| crystal | symmetry | theory | magnetic moment [μB per formula unit] |
|---|---|---|---|
| RhMoF₆ | Fm3̄m | r2SCAN | 1.00 |
| LiHg₂GaS₄ | I4̄ | r2SCAN+rVV10 | 0.00 |